Compound & Symmetry & Theory & Result \\
\hline
tetragonal AuGeHfSi & P4/nmm & r2SCAN meta-GGA & cell volume V 138.4 Å³; number of atoms in the cell 8; volume per atom 17.29 Å³ \\
trigonal CoFe$_{2}$Pd & P3m1 & r²SCAN+rVV10 & unit cell volume 50.53 Å³; number of formula units Z 1 \\
rhombohedral InO$_{6}$Sc$_{2}$Ti & R3 & DFT (PBEsol) & unit-cell volume (hexagonal axes) 349.0 Å³; number of formula units Z 3 \\
trigonal BiGe$_{2}$ScTe$_{5}$ & P3m1 & optPBE-vdW & volume of the unit cell 279.2 Å³; number of atoms in the cell 9 \\
beta-Bi$_{2}$Rh & - & optB86b-vdW & unit cell volume 306.0 Å³; number of formula units Z 4 \\
tetragonal Cl$_{5}$OReTl$_{2}$ & I4mm & r²SCAN+rVV10 & unit cell volume (18 atoms) 443.0 Å³ \\
rhombohedral K$_{2}$Li$_{2}$P$_{2}$Sr & R$\bar{3}$m & PET-MAD-S 1.6 (machine-learned potential) & volume of the unit cell (hexagonal axes) 666.0 Å³; number of atoms in the cell 21 \\
monoclinic HNaSn & P2$_{1}$/m & r2SCAN meta-GGA & volume of the conventional unit cell 129.2 Å³; number of atoms in the cell 6 \\